Simulation summary

BaCa2Si3O9 in P-1, #2 was studied in r²SCAN, where its density equals 3.71 g/cc, its energy above the convex hull of competing phases equals -8 meV atom⁻¹ and its atomisation energy per atom equals 6.33 eV atom⁻¹. As measured, BaCa2Si3O9 (P-1) has a density of 3.73 g/cm³ (walstromite, synthetic, X-ray cell).

Within r2SCAN and r2SCAN+rVV10, ordered Cd0.25Zn0.75Se in Amm2, #38 is found to have a n (E ∥ a) of 2.539, a refractive index for light polarized along the b axis of 2.546 and an index of refraction for c-polarized light of 2.543.